Simulation summary

F8InNp2 (C2/m) by HSE06 -> computed energy gap 0.28 eV
PTeZr (Immm) by HSE06 -> computed energy gap 0.00 eV
Ba2N2O12Si6Sr (P-3) by GW (G0W0@r2SCAN) -> computed energy gap 7.55 eV
γ-CuBr (F-43m), on the r2SCAN structure by B3LYP -> computed energy gap 2.47 eV [lab value: band gap 3.1 eV (zincblende)]
Ag4SbSn (P4/mmm) by PBEsol+SOC -> computed energy gap 0.00 eV
Mg2Pb2S5Sn (R3m) by r2SCAN -> computed energy gap 0.54 eV
LaCoAl (Pbcm) by r2SCAN -> computed energy gap 0.00 eV
Cu3GeO4 (Cm) by r2SCAN -> computed energy gap 0.00 eV
BaMg3Se4 (P63/mmc) by DD-RSH-CAM -> computed energy gap 2.80 eV
Al2B6Zn (P6/mmm), keeping the MgAl2B6 lattice by TM -> computed energy gap 0.00 eV
Cd2HgNpO6 (R3) by HSE06 -> computed energy gap 3.01 eV
Ca7Mn7O23SrTi (P1) by HSE06 -> computed energy gap 0.00 eV
ScAlSe3 (Ama2) by HSE06 -> computed energy gap 2.39 eV
Bi2S2Sb2SeTe3 (Cm) by r2SCAN+D3(BJ) -> computed energy gap 0.59 eV
Cu2GaS2Se (Cc) by r2SCAN -> computed energy gap 0.00 eV
anglesite (O4PbS) (Pnma) by optB88-vdW -> computed energy gap 4.12 eV
RhTaZn (P-62m), spin polarization neglected by r2SCAN -> computed energy gap 0.00 eV
Ca8Bi5P (I-4) by HSE06 -> computed energy gap 0.00 eV
N2PtRhSr2 (Pmmm) by r2SCAN -> computed energy gap 0.00 eV
spinel CuS4V2 by HSE06 -> computed energy gap 0.00 eV [lab value: band gap 0 eV (spinel, a metal, no gap)]
GaSn2Sr (C2/c) by r2SCAN -> computed energy gap 0.00 eV
Sc6Co16Si7 (Fm-3m) by r2SCAN -> computed energy gap 0.00 eV
B5Be6CsNa2O15 (C2) by GW (G0W0@r2SCAN) -> computed energy gap 7.87 eV
Li4SbSe8Y3 (R-3m) by HSE06 -> computed energy gap 2.13 eV